1. C<sub>12</sub>H<sub>16</sub>Br<sub>2</sub>CuN<sub>8</sub> in C2/c: r2SCAN+rVV10 principal EFG component V<sub>zz</sub> at the Cu site -3.81 ×10²¹ V/m², η of the EFG at Cu 0.13, Cu quadrupolar coupling constant C<sub>Q</sub> (absolute value) 20.3 MHz, highest ν<sub>NQR</sub>(Cu) 10.2 MHz, principal EFG component V<sub>zz</sub> at the Br site 4.47 ×10²¹ V/m², η of the EFG at Br 0.77
2. film of P6<sub>3</sub>/mmc InGaO<sub>3</sub>(0001) on C2/m MgV<sub>2</sub>O<sub>6</sub>(10-1): r2SCAN+rVV10 with HSE06 band edges VBO (film relative to the substrate) -0.07 eV, CBO (film relative to the substrate) -0.76 eV
3. BaCa<sub>2</sub>Br<sub>6</sub> in P-31m, +2.4% uniaxial strain along [0001]: DFT-HSE06 volume per atom 37.8 Å³ per atom
4. Y<sub>3</sub>Ge<sub>7</sub> in Cmmm: DFT-r2SCAN bulk elastic modulus 79 GPa
5. In6P2As3Sb in P2/m, (110) surface, 3.4 Å film: DFT-r2SCAN surface ionization energy 4.74 eV
6. Sc<sub>4</sub>As<sub>3</sub>Te in Cmmm: DFT-r2SCAN volume per atom 21.7 Å³ per atom
7. ordered SnPbS<sub>0.5</sub>SeTe<sub>0.5</sub> in Pmm2: rev-vdW-DF2 highest zone-center phonon frequency of the computed cell 182.6 cm-1
8. Sr<sub>10</sub>Au<sub>5</sub>Bi<sub>2</sub>Sb<sub>3</sub> in I4/mmm, temperature: 600, bands: hse06, carriers: electrons, doping: 19: strained cells' levels (r2SCAN, without spin-orbit coupling) deformation potential Ξ of the conduction band 3.3 eV
9. BeZnGe<sub>2</sub>As<sub>4</sub>(100) surface in I-4, 11.0 Å film: DFT-PBEsol surface ionization energy 5.07 eV
10. Rh<sub>5</sub>Ir<sub>4</sub> in I4/mmm: DFT-r2SCAN 4d-projected electron count per Rh site in the occupied bands 8.1, E<sub>F</sub>-referenced center of mass of the occupied Rh 4d partial DOS -3.25 eV, 5d-projected electron count per Ir site in the occupied bands 7.8, E<sub>F</sub>-referenced center of mass of the occupied Ir 5d partial DOS -3.88 eV
11. SrCoO<sub>6</sub>Br in P312: LDA+U hole eff. mass (directional harmonic avg.) 2.898 m_0, G<sub>Hill</sub> 60.00 GPa, VRH-averaged elastic modulus E 155.7 GPa, stiffness matrix element C11 262.4 GPa, stiffness matrix element C12 115.0 GPa
12. In<sub>0.5</sub>Al<sub>0.125</sub>Ga<sub>0.375</sub>P/Mg<sub>0.4375</sub>Zn<sub>0.5625</sub>Se, strained to Ge (110): HSE06 + SOC (remark: this method failed a lab check: barrier for electrons) CBO (second layer relative to the first layer) -0.0217 eV